Simulation summary

According to optB86b-vdW, LaTe3 (Cmcm, No. 63) has a density of 6.76 g/cm3, a ΔE vs. competing phases of -11 meV/atom and a density of states at the Fermi level of 0.24 per eV per atom. Experimentally, LaTe3 (Cmcm) has a density of 6.88 g/cm³ (orthorhombic (pseudotetragonal)). At the DFT-r2SCAN level, CuGa4Pd3Y2 (P-4m2, No. 115) shows a Vzz(Y) of 3.99 ×10²¹ V/m², an asymmetry parameter η of the Y EFG tensor of 0.08, a Vzz(Cu) of 0.92 ×10²¹ V/m², an asymmetry parameter η of the Cu EFG tensor of 0.00, an absolute value of the nuclear quadrupole coupling constant of copper of 4.89 MHz and a Cu NQR frequency ν_NQR (highest line) of 2.44 MHz. At the DFT-r2SCAN level, calcium-ferrite-type CaGa2O4 shows an electron effective mass along the b axis of 0.29 m_0, an electron effective mass along [100] of 0.33 m_0 and an effective electron mass in the c direction of 0.37 m_0. At the r²SCAN+rVV10 level, RbBeTiSe3 (P21/m) shows a transport spin polarization of 100 %. According to DFT-r2SCAN, PtRuSn2Ta2 (I-42d, No. 122) has a bulk modulus B0 of 183 GPa. At the DFT-r2SCAN level, Fe3Ir3Pd (Cmcm, No. 63) (at 3 GPa) shows an average volume per atom of 13 A^3/atom. At the DFT-r2SCAN level, HfTaN (P3m1) shows an E_f of -1.2 eV per atom. According to evGW0@r²SCAN, Ba2BeN2 (I4/mmm, No. 139) (+0.75% uniaxial strain along [100]) has a theoretical Eg^dir of 1.752 eV. At the DFT-r2SCAN level, AlCuPtSc (F-43m, No. 216) shows a shear modulus G of 41.2 GPa, a modulus of elasticity of 113 GPa, a Poisson ratio (ν) of 0.37, a density of 8.93 g/cm3, a modulus of hydrostatic compression of 145 GPa and a universal anisotropy index A^U of 0.67. At the DFT-r2SCAN level, MgMnNi2 (P4/mmm, No. 123) shows a nearest-neighbour Mn–Ni distance of 2.50 Å and a nearest-neighbour Mg–Ni distance of 2.64 Å. At the HSE06+SOC level, free holes in Mg4N12P6Se (I-43m, No. 217) shows a Seebeck coefficient (1e+18 cm⁻³ doping, 600 K) of 792 μV/K, a Seebeck coefficient (1e+19 cm⁻³ doping, 600 K) of 594 μV/K, a Seebeck coefficient (1e+20 cm⁻³ doping, 600 K) of 397 μV/K and a Seebeck coefficient (1e+21 cm⁻³ doping, 600 K) of 210 μV/K. At the r²SCAN+U level, FeK2Li3O4 (P21/c, No. 14) shows a net magnetization of 0.0 Bohr magnetons per atom. According to DFT-r2SCAN, CaAg2Al2 (P4/nmm) has a σ_abs/V for a small spherical nanoparticle in water at λ = 400–700 nm of 30 μm²/μm³ and a σ_abs/V for a small spherical nanoparticle in water at λ = 700–1350 nm of 3.9 μm²/μm³. According to DFT-r2SCAN, Ag2Co2NpS6 (C2/m, No. 12) has a saturation magnetization of 0.18 T. According to r²SCAN+rVV10, the SrSnO3(010)/SrTiO3(100) interface has a work of separation of 2.97 J/m², a closest atomic contact across the interface of 1.95 Å and an interface dipole barrier of -2.65 eV. At the the Boltzmann equation for a metal (on r²SCAN's electron-phonon coupling, with PBEsol's spin-orbit correction) level, PtGe2 (Pnnm) shows an electron mean free path λ at room temperature (r2SCAN, with any SOC correction) of 6.9 nm, a ρph(300 K) of 31.24 μΩ-cm, a r2SCAN resistivity of a square wire of width 8 nm at room temperature, including any spin-orbit correction of 35.3 μΩ-cm, an electron transport relaxation time τtr at room temperature (Drude model, r2SCAN, incl. any SOC correction) of 10.1 fs, a ratio of worst-direction to best-direction resistivity in r2SCAN, after any SOC correction of 2.26 and a minimum over directions of the phonon-limited resistivity ρ at room temperature (r2SCAN, with SOC correction if any) of 21.14 μΩ-cm. In the lab, it shows a resistivity of 28.2 μΩ cm.